Calculated properties

- CdHgSe2 [#156]: SOGGA11 frequency of the lowest Γ-point optical mode (negative values denote imaginary frequencies) 24.69 cm⁻¹
- CoMnFe(PO4)3 [Pm]: r2SCAN+U net magnetization 0.03 μ_B/atom
- MoMn3B4 [Pm]: DFT-r2SCAN net magnetization 0.91 μ_B/atom
- Y3AgAl3Si2 [#189]: DFT-r2SCAN L* (CIELAB colour) 77, a* 4, color parameter b* -2, C* (CIELAB color) 4
- Ho3GaS6 [#36]: DFT-r2SCAN rms displacement of Ho along the a axis at 298 K 0.084 angstrom, root-mean-square displacement of holmium atoms along b at 298 K 0.089 angstrom, rms displacement of Ho along c at 298 K 0.084 angstrom, rms displacement of Ga along the a axis at 298 K 0.097 angstrom, root-mean-square displacement of gallium atoms along b at 298 K 0.090 angstrom, rms displacement of Ga along c at 298 K 0.081 angstrom
- TeS2 [#5]: r2SCAN+D3(BJ)-ATM+SOC (remark: doubtful: the cell and its end members may not have kept one structure) mixing enthalpy (reference states: S and Te, both in space group P3221) 26.75 meV/atom
- In2S3 [#12]: DFT-HSE06 calculated E_gap 1.81 eV; vs measured: In2S3 (I41/amd): band gap = 2.1 eV
- (110)-oriented V3Fe surface [#223], V termination above Fe and, on the other side, V termination above V and Fe: DFT-r2SCAN mean E_surf 3.11 J/m^2, mean direction-averaged surface stress (tensile positive) 0.8 N/m
- Mg3(AsO4)2 [#14]: DFT-r2SCAN electron effective mass 0.47 mₑ
- WC-type TaN, at 300 kelvin: DFT-r2SCAN median phonon MFP for thermal transport 1100 nm, median velocity of the phonons responsible for heat conduction 2.7 km/s, median τ of heat-carrying phonons 210 ps
- interface of CdSe0.625Te0.375 with InAs0.3125Sb0.6875 (substrate: MgS0.125Te0.875(110)): HSE06 + spin-orbit coupling (remark: a layer has next to no gap; this method failed a lab check: barrier for electrons) conduction-band edge of InAs0.3125Sb0.6875 above that of CdSe0.625Te0.375 -0.192 eV
- Ti-for-Ni substitution at the NiSi2/Si interface, NiSi2(001) ∥ Si(001), 2D concentration of 1.69×10¹⁴ atoms per cm²: DFT-r2SCAN (remark: another sort of site lies lower; an idealized interface; this method failed its lab check) E_seg (relative to bulk NiSi2) -0.06 eV, change in n-type Schottky barrier height (doped − undoped) -0.05 eV
- K2TeI6 [#14]: r2SCAN+rVV10 with HSE06 band edges n-type Fermi-level limit below the conduction band edge 0.55 eV
- Sr3GeP4 [Pnma]: r2SCAN+rVV10 first-order pressure coefficient of the electronic gap 49.4 meV/GPa, calculated ∂E_g/∂(ln V) -2.33 eV, calculated logarithmic volume derivative of the minimum direct bandgap -2.68 eV, bulk modulus 47.3 GPa
- Ar(110)/CaSnF6(01-12) junction: r2SCAN+rVV10 W_sep 0.128 J/m^2, shortest film–substrate distance 3.28 angstrom, dipole potential step across the interface 0.229 eV
- YbMn2Sb2 [#164]: DFT-HSE06 (remark: doubtful) calculated minimum vertical band gap 1.812 eV
- TaAs2(10-1)/SrCaSn(001) junction: r2SCAN+rVV10 shortest film–substrate distance 2.69 angstrom, dipole potential step across the interface 2.41 eV
- orthorhombic BiB3O6, B vacancy defect, under growth conditions most conducive to the defect, on the 4a site at (0.0, 0.82, 0.08): r2SCAN with HSE06 band edges (remark: further charges may be stable) defect formation energy at the valence band maximum (q = +3) 1.87 eV, defect formation energy at the valence band maximum (q = +2) 2.69 eV, defect formation energy at the valence band maximum (q = +1) 3.46 eV, defect formation energy at the valence band maximum (q = 0) 4.80 eV, defect formation energy at the valence band maximum (q = -1) 6.16 eV, defect formation energy at the valence band maximum (q = -2) 7.80 eV
- CoPt [#12]: DFT-r2SCAN elastic constant C11 363 GPa, elastic constant C12 139 GPa, elastic constant C13 159 GPa, elastic constant C22 411 GPa, elastic constant C23 136 GPa, elastic constant C33 328 GPa
- BaTaNbS6 [P3], at 300 K: r2SCAN+rVV10 phonon frequency at 50% of cumulative κ_lat (grain size 100 nm) 32 cm⁻¹, phonon frequency at 90% of cumulative κ_lat (grain size 100 nm) 144 cm⁻¹
- Ba2SiSe4 [#11], Si vacancy defect: r2SCAN+rVV10 with HSE06 band edges zero-phonon line (ZPL) for electron capture at q = 0 1.76 eV, reorganization energy for electron capture by the q = 0 defect 1.08 eV, mean phonon energy E_ph for capture of an electron by the 0 charge state 19 meV, classical energy barrier to non-radiative electron capture by the defect in charge state 0 0.11 eV, peak photon energy emitted if electron capture by the 0 charge state is radiative 0.68 eV, spectral width of the emission at T = 300 K (e⁻ capture, initial q = 0) 0.57 eV
- Ca3AsCl3 [#221], Dy atom occupying a Ca lattice site, growth conditions giving the lowest defect formation energy: r2SCAN+rVV10 with HSE06 band edges (remark: further charges may be stable) formation energy with the Fermi level at midgap 0.33 eV
- C6H20Br2N2O2 [#2]: r2SCAN+rVV10 G 7.5 GPa, elastic modulus 19.6 GPa, transverse contraction ratio 0.30, ρ 1.84 g/cm3, bulk modulus 16.3 GPa, universal elastic anisotropy index 0.82
- MoCdInF6 [#149]: DFT-r2SCAN frequency of the lowest Γ-point optical mode (negative values denote imaginary frequencies) 51.88 cm⁻¹
- K2LiV5O14·5H2O [#2]: DFT-r2SCAN distance to the convex hull 6 meV/atom, cohesive energy E_c 4.74 eV/atom, ρ 2.77 g/cm3
- ZrRuB4 [#65]: DFT-r2SCAN L* (CIELAB colour) 76, a* 0.00, color parameter b* 2, C* (CIELAB color) 2
- MgMn2O4 [#74]: r2SCAN+U VB1–VB2 splitting in the spin channel of the VBM 0.39 eV
- YVO3 [#15]: r2SCAN+U hole effective mass at 16° from the a* axis 11 mₑ, hole mass along the b-axis 15 mₑ, hole effective mass at 16° from the c axis 42 mₑ
- BaSrPtSi [#160]: r2SCAN+rVV10 principal component of the electric field gradient at the barium site -10.4 ×10²¹ V/m², (V_xx − V_yy)/V_zz at the Ba site 0.00, magnitude of the Ba quadrupole coupling constant 59.5 MHz, highest Ba NQR frequency 29.8 MHz, principal component of the electric field gradient at the strontium site -0.77 ×10²¹ V/m², (V_xx − V_yy)/V_zz at the Sr site 0.00
- Rh contact on β-Ga2O3(-201): DFT-r2SCAN interfacial energy 2.28 J/m^2
- C17H19ClO [#2]: r2SCAN+rVV10 first-neighbor distance r(H–O) 0.97 angstrom, first-neighbor distance r(C–H) 1.08 angstrom, NN C–C separation 1.39 angstrom, first-neighbor distance r(C–O) 1.43 angstrom, first-neighbor distance r(C–Cl) 1.82 angstrom
- La3CuSiSe7 [#173], Zr atom occupying a La lattice site: r2SCAN+rVV10 with HSE06 band edges zero-phonon line energy E_ZPL for capture of a hole by the defect with charge 0 1.64 eV, relaxation energy for hole capture in charge state 0 0.31 eV, average phonon energy ⟨ħω⟩ for hole trapping at a defect of charge 0 20 meV, lower bound on the electron–phonon coupling strength (Huang–Rhys S) for hole capture at defect charge 0 15.5, photoluminescence peak energy for radiative recombination of a valence-band hole with the defect in charge state 0 1.33 eV